DFT results

Formula	Space group	Method	Compression modulus [GPa]
Zr3NiTe6	No. 162	r2SCAN	48